formula	symmetry	method	result
hafnium zirconate (HfZrO4)	No. 4	DFT-r2SCAN	root mean square displacement (RMSD) of oxygen atoms along a single axis at 0 K 5.2 pm; root mean square displacement (RMSD) of oxygen atoms along a single axis at 300 K 7.0 pm; root mean square displacement (RMSD) of zirconium atoms along a single axis at 0 K 3.2 pm; root mean square displacement (RMSD) of zirconium atoms along a single axis at 300 K 5.6 pm; root mean square displacement (RMSD) of hafnium atoms along a single axis at 0 K 2.7 pm; root mean square displacement (RMSD) of hafnium atoms along a single axis at 300 K 5.5 pm
wakefieldite (yttrium vanadate)	-	DFT-r2SCAN	root mean square displacement (RMSD) of oxygen atoms along a single axis at 0 K 6.1 pm; root mean square displacement (RMSD) of oxygen atoms along a single axis at 300 K 9.6 pm; root mean square displacement (RMSD) of vanadium atoms along a single axis at 0 K 3.7 pm; root mean square displacement (RMSD) of vanadium atoms along a single axis at 300 K 6.6 pm; root mean square displacement (RMSD) of yttrium atoms along a single axis at 0 K 3.5 pm; root mean square displacement (RMSD) of yttrium atoms along a single axis at 300 K 6.7 pm